Calculated properties

r²SCAN gives Mg₂MoRu (P4mm, No. 99) an average interband dielectric loss factor ε″ over the 800–2500 nm band of 27.